## rhombohedral Zn17HfY in No. 160
r2SCAN results
NN Zn–Zn separation: 2.48 Å
shortest Hf–Zn bond length: 2.93 Å
shortest Y–Zn bond length: 3.08 Å

## trigonal Zn2Au4Sr2Ba3 in No. 164
r²SCAN+rVV10 results
shortest Au–Zn bond length: 2.65 Å
shortest Sr–Au bond length: 3.10 Å
shortest Ba–Au bond length: 3.31 Å
shortest Ba–Zn bond length: 3.47 Å